Cs4K3BaCl8 (R-3m) was studied in r2SCAN+rVV10, where its mean Bader charge (Cs) equals 0.77 e, its mean Bader charge (K) equals 0.84 e, its mean Bader charge (Ba) equals 1.48 e and its mean Bader charge (Cl) equals -0.88 e.
Within DFT-r2SCAN, Cs6Ag2O (P63mc) is found to have a mean Bader charge (Cs) of 0.61 e, a mean Bader charge (Ag) of -1.08 e and a mean Bader charge (O) of -1.45 e.
Within DFT-r2SCAN, K4AgF5 (I4/m) is found to have a mean Bader charge (K) of 0.87 e, a mean Bader charge (Ag) of 0.72 e and a mean Bader charge (F) of -0.84 e.
Y3CuS2 (Immm) was studied in DFT-r2SCAN, where its mean Bader charge (Y) equals 1.70 e, its mean Bader charge (Cu) equals -1.82 e and its mean Bader charge (S) equals -1.64 e.
CrPaCl6 (C2/m) was studied in r2SCAN+U+rVV10, where its mean Bader charge (Cr) equals 1.41 e, its mean Bader charge (Pa) equals 2.49 e and its mean Bader charge (Cl) equals -0.65 e.
Within DFT-r2SCAN, K2AgRhF6 (Fm-3m) is found to have a mean Bader charge (K) of 0.92 e, a mean Bader charge (Ag) of 0.87 e, a mean Bader charge (Rh) of 1.60 e and a mean Bader charge (F) of -0.72 e.
Within DFT-r2SCAN, FeRu4ZnGa2 (P4/mmm) is found to have a mean Bader charge (Fe) of 0.59 e, a mean Bader charge (Ru) of -0.47 e, a mean Bader charge (Zn) of 0.39 e and a mean Bader charge (Ga) of 0.46 e.
Within DFT-r2SCAN, Mn2Co2RhIrAl2 (P-4m2) is found to have a mean Bader charge (Mn) of 0.71 e, a mean Bader charge (Co) of -0.54 e, a mean Bader charge (Rh) of -1.91 e, a mean Bader charge (Ir) of -2.42 e and a mean Bader charge (Al) of 1.99 e.
Within r2SCAN+U, Cs2USeBr5 (I4mm) is found to have a mean Bader charge (Cs) of 0.87 e, a mean Bader charge (U) of 2.18 e, a mean Bader charge (Se) of -0.80 e and a mean Bader charge (Br) of -0.62 e.
Within DFT-r2SCAN, TiNi9Sn2 (P4/mmm) is found to have a mean Bader charge (Ti) of 1.46 e, a mean Bader charge (Ni) of -0.29 e and a mean Bader charge (Sn) of 0.57 e.
CaFe5As3 (P21/m) was studied in DFT-r2SCAN, where its mean Bader charge (Ca) equals 1.35 e, its mean Bader charge (Fe) equals 0.40 e and its mean Bader charge (As) equals -1.12 e.
Within DFT-r2SCAN, MgAs2 (I4122) is found to have a mean Bader charge (Mg) of 1.59 e and a mean Bader charge (As) of -0.80 e.
Within r2SCAN+U, tetragonal Ruddlesden–Popper La4Ni3O10 is found to have a mean Bader charge (La) of 2.14 e, a mean Bader charge (Ni) of 1.41 e and a mean Bader charge (O) of -1.28 e.
Ni3AuGa2 (P4/mmm) was studied in DFT-r2SCAN, where its mean Bader charge (Ni) equals -0.14 e, its mean Bader charge (Au) equals -0.36 e and its mean Bader charge (Ga) equals 0.38 e.
Ca2Rh2Si (C2/c) was studied in DFT-r2SCAN, where its mean Bader charge (Ca) equals 1.34 e, its mean Bader charge (Rh) equals -1.52 e and its mean Bader charge (Si) equals 0.37 e.
Ni3Bi2Se2 (R-3m) was studied in DFT-r2SCAN, where its mean Bader charge (Ni) equals 0.07 e, its mean Bader charge (Bi) equals 0.49 e and its mean Bader charge (Se) equals -0.60 e.